Computed values

P-3m1 MgCl2(0001) on P42/ncm AuBr(001)
functional: r2SCAN+rVV10 with HSE06 band edges
VBO (MgCl2 relative to AuBr): -3.12 eV
CBO (MgCl2 relative to AuBr): 1.37 eV

hexagonal MoTe2 (0001) grown on hexagonal SrAgP (10-10)
functional: r2SCAN+rVV10 with HSE06 band edges
VBO (MoTe2 relative to SrAgP): -1.05 eV
CBO (MoTe2 relative to SrAgP): -0.79 eV

I-42m Cu2CdSiTe4(001) on F-43m InP(100), fit 2
functional: r2SCAN+rVV10 with HSE06 band edges
VBO (Cu2CdSiTe4 relative to InP): -0.231 eV
CBO (Cu2CdSiTe4 relative to InP): -0.473 eV

Fm-3m NaF(100) on Pnma SrZnO2(100), fit 2
functional: r2SCAN+rVV10 with HSE06 band edges
VBO (NaF relative to SrZnO2): -3.75 eV
CBO (NaF relative to SrZnO2): 1.23 eV

Immm LiC(011) on P42/mnm SnO2(100), fit 3
functional: r2SCAN+rVV10 with HSE06 band edges
VBO (LiC relative to SnO2): 0.388 eV
CBO (LiC relative to SnO2): 2.18 eV

I-42d ZnSnAs2(110) on Fd-3m Ge(110)
functional: r2SCAN+rVV10 with HSE06 band edges
VBO (ZnSnAs2 relative to Ge): -0.454 eV
CBO (ZnSnAs2 relative to Ge): -0.482 eV

I-42d CuInS2(110) on P-4m2 InGaP2(112) [zincblende (110)], fit 2
functional: r2SCAN+rVV10 with dielectric-dependent hybrid r2SCAN band edges
remark: not checked against measurements
VBO (CuInS2 relative to InGaP2): 0.05 eV
CBO (CuInS2 relative to InGaP2): -0.69 eV

TiO2 (100) [P4_2/mnm] grown on rhombohedral LiNbO3 (11-20)
functional: r2SCAN+rVV10 with HSE06 band edges
VBO (TiO2 relative to LiNbO3): 1.07 eV
CBO (TiO2 relative to LiNbO3): -0.589 eV